Computed values

Q: What does r²SCAN+SOC give for electrons in Sr3CaHf4O12 (space group Pm)?
A: The S at carrier concentration 1e+18 cm⁻³ and T = 300 K is -472 μV K⁻¹, the S at carrier concentration 1e+19 cm⁻³ and T = 300 K is -280 μV K⁻¹, the S at carrier concentration 1e+20 cm⁻³ and T = 300 K is -126 μV K⁻¹ and the S at carrier concentration 1e+21 cm⁻³ and T = 300 K is -49 μV K⁻¹.

Task: estimate the r2SCAN result for the Li5SbO5 (001) surface (space group C2/m).
Answer: γ_surf 0.81 J/m2

Task: estimate the PBEsol result for SnMgN2 (space group I41/amd).
Answer: lowest optical phonon frequency at Γ (imaginary shown as negative) 155.4 cm^-1

Task: estimate the r²SCAN+rVV10 result for Al2GeTe4 (space group I-4).
Answer: average electron effective mass 0.68 m₀